Simulation summary

PS<sub>3</sub>F in Pc, monoclinic | GLLB-SC | orientationally averaged effective hole mass (harmonic average) 1.565 m_0
lanthanum silver indium oxide (LaAg<sub>2</sub>InO<sub>4</sub>) in P-3, trigonal, no spin | r2SCAN | calculated bandgap 0.98 eV
Ni-Ir-Cu compound Ni<sub>12</sub>IrCu<sub>3</sub> in P4/mmm, tetragonal | r2SCAN | enthalpy of formation 0.04 eV/atom
C<sub>18</sub>H<sub>16</sub>CoN<sub>6</sub>O<sub>2</sub>S<sub>2</sub> in P-1, triclinic | r²SCAN+rVV10 | saturation magnetisation μ_0M_s 0.076 T
Er-Co-Al compound Er<sub>2</sub>Co<sub>2</sub>Al in Immm, orthorhombic | r2SCAN | bulk modulus B 91 GPa
Au2GeSe3 in Imm2 | PBEsol | frequency of the lowest Γ-point optical mode (negative values denote imaginary frequencies) -29.35 1/cm
Zr-Pt-Ga-Bi compound Zr<sub>2</sub>Pt<sub>2</sub>GaBi in I-42d, tetragonal | r²SCAN with HSE06 band edges | p-type doping limit above the VBM 0.29 eV | n-type doping limit below the CBM 0.16 eV
AlAsSb (Sb content 18.75%)/InAlAs (In content 6.25%) interface, strained to InP (001) | HSE06 + spin-orbit coupling | E<sub>c</sub>(In<sub>0.0625</sub>Al<sub>0.9375</sub>As) - E<sub>c</sub>(AlAs<sub>0.8125</sub>Sb<sub>0.1875</sub>) 0.006 eV | E<sub>v</sub>(AlAs<sub>0.8125</sub>Sb<sub>0.1875</sub>) - E<sub>v</sub>(In<sub>0.0625</sub>Al<sub>0.9375</sub>As) 0.162 eV | calculated band gap of AlAs<sub>0.8125</sub>Sb<sub>0.1875</sub> 1.491 eV | calculated band gap of In<sub>0.0625</sub>Al<sub>0.9375</sub>As 1.660 eV
Bi<sub>2</sub>SeS<sub>2</sub> in R-3m, rhombohedral | HSE06 | calculated bandgap 1.22 eV
MnTiO3 in R-3c | r²SCAN+U | mean atoms-in-molecules (AIM) basin volume for Mn 10.4 Å^3 | mean atoms-in-molecules (AIM) basin volume for Ti 6.7 Å^3 | mean atoms-in-molecules (AIM) basin volume for O 12.0 Å^3
hexagonal PrIr₃B₂ in #191 | r2SCAN | nearest-neighbour Ir–B distance 2.23 Å | shortest Pr–Pr bond length 3.10 Å
magnesium molybdenum oxide (Mg<sub>3</sub>MoO<sub>6</sub>) in R3, rhombohedral | r2SCAN | rms displacement of O along one axis at 0 K 5.4 pm | rms displacement of O along one axis at 300 K 7.4 pm | rms displacement of Mg along one axis at 0 K 5.0 pm | rms displacement of Mg along one axis at 300 K 7.4 pm | rms displacement of Mo along one axis at 0 K 3.1 pm | rms displacement of Mo along one axis at 300 K 5.7 pm
LaTh3Co2C4H2 in C2 | r2SCAN | enthalpy of formation -0.33 eV/atom
chromium antimony trisulfide (CrSbS<sub>3</sub>) in P2<sub>1</sub>/m, monoclinic | r²SCAN+rVV10 | Curie temperature T<sub>C</sub> 161 K | mean-field ordering temperature 341 K | Θ<sub>CW</sub> 341 K | magnon bandwidth 85 meV
CaCu2O2 in I41/amd, Co substituting for Cu, 25% Co | r2SCAN | lattice parameter c 9.115 Å | average distance from the impurity site to the 2 nearest atoms 1.832 Å | relative change in volume per atom 5.682 %
HfIr in P4/mmm | PBEsol | atomic volume 16.9 Å³/atom
radium lead bromide (RaPb<sub>5</sub>Br<sub>12</sub>) in C2/m, monoclinic | r²SCAN+rVV10 | nearest-neighbour Pb–Br distance 3.03 Å | nearest-neighbour Ra–Br distance 3.28 Å
orthorhombic Cs₂KGaP₂ in #72 | r²SCAN+rVV10 | Cs 5p orbital occupancy per atom 5.9 | occupied Cs 5p band center relative to the valence band maximum -9.66 eV | K 3p orbital occupancy per atom 6.0 | occupied K 3p band center relative to the valence band maximum -14.69 eV | Ga 4s orbital occupancy per atom 1.1 | occupied Ga 4s band center relative to the valence band maximum -6.30 eV
niobium silicide (Nb<sub>4</sub>Si<sub>3</sub>) in I4/mmm, tetragonal | PET-OMat-S (machine-learned potential) | frequency of the lowest Γ-point optical mode (negative values denote imaginary frequencies) 81.64 1/cm
β-RuP4 in P-1 | r²SCAN+rVV10 | enthalpy of formation -0.54 eV/atom
Nb-Pd-Pt compound NbPd<sub>2</sub>Pt<sub>5</sub> in I4/mmm, tetragonal | r2SCAN | atomic volume 15.4 Å³/atom
EuSiF<sub>6</sub> in R-3m, rhombohedral | r2SCAN | mean atoms-in-molecules (AIM) basin volume for Eu 17.6 Å^3 | mean atoms-in-molecules (AIM) basin volume for Si 2.3 Å^3 | mean atoms-in-molecules (AIM) basin volume for F 12.3 Å^3
Ba5InSi2 in I4/mcm | r2SCAN (remark: metallic, and in good metals electrons carry most of the heat) | B/G 1.70 | speed of sound (longitudinal) 3.08 km s⁻¹ | shear wave velocity 1.77 km s⁻¹ | Debye-averaged speed of sound 1.97 km s⁻¹ | Debye temperature 170 K | minimum phonon thermal conductivity 0.31 W m-1 K-1
Hf2ON2 in P1, (111) surface | r²SCAN+rVV10 | E<sub>surf</sub> 1.75 J m-2
tin sulfide (Sn<sub>6</sub>S<sub>5</sub>) in C2/m, monoclinic, +1.6% uniaxial strain along [001], other dimensions held | CHGNet 0.3.0 (machine-learned potential) (remark: doubtful: it relaxed to a cell whose proportions differ from the given one's by over 8%) | E(ε) − E(0) 0.777 meV per atom | axial stress under uniaxial loading (tensile positive) 0.511 GPa
Cu2ZrTeS2 in C2/m | HSE06 + spin-orbit coupling | ratio of electrical conductivity to relaxation time along the highest-conductivity axis at 300 K without doping 1.7e-05 ×10¹⁸ per Ω m s | ratio of electrical conductivity to relaxation time along the highest-conductivity axis at 600 K without doping 0.025 ×10¹⁸ per Ω m s | ratio of electrical conductivity to relaxation time along the highest-conductivity axis at 900 K without doping 0.36 ×10¹⁸ per Ω m s | second-largest principal value of intrinsic σ/τ at 300 K 3.9e-06 ×10¹⁸ per Ω m s | second-largest principal value of intrinsic σ/τ at 600 K 0.0059 ×10¹⁸ per Ω m s | second-largest principal value of intrinsic σ/τ at 900 K 0.084 ×10¹⁸ per Ω m s
strontium calcium oxide (SrCa<sub>2</sub>O<sub>3</sub>) in P-3m1, trigonal, free carriers (electrons) | r²SCAN + spin-orbit coupling | 900 K Seebeck coefficient when doped to 1e+18 carriers per cubic centimeter -668 μV/K | 900 K Seebeck coefficient when doped to 1e+19 carriers per cubic centimeter -470 μV/K | 900 K Seebeck coefficient when doped to 1e+20 carriers per cubic centimeter -275 μV/K | 900 K Seebeck coefficient when doped to 1e+21 carriers per cubic centimeter -106 μV/K
tetragonal SrZnBi₂ in #139 | PBEsol + spin-orbit coupling | energy below which phonons contribute half of the electrical resistivity at 77 K 6.7 meV
sodium bismuth protactinium sulfide (NaBi<sub>2</sub>PaS<sub>6</sub>) in R3, rhombohedral | r²SCAN+rVV10 | nearest-neighbour Pa–S distance 2.64 Å | nearest-neighbour Na–S distance 2.77 Å | nearest-neighbour Bi–S distance 2.78 Å
C<sub>13</sub>H<sub>8</sub>Br<sub>2</sub>INO in P-1, triclinic | r²SCAN+rVV10 | energy above the convex hull 302 meV per atom | atomisation energy per atom 5.05 eV/atom | volumetric mass density 2.47 g/cc | ΔE<sub>f</sub> with SOC -0.007 eV/atom
Hf-Ni-Ir-Pt compound HfNiIrPt in Pmmm, orthorhombic | r2SCAN | C11 382 GPa | C12 194 GPa | C13 178 GPa | C22 367 GPa | C23 169 GPa | C33 367 GPa
chalcopyrite copper indium telluride, Hf atom occupying an In lattice site, 1 in 8 | LDA (remark: doubtful: it includes the strain energy of another functional's geometry) | energy of substitution 0.77 eV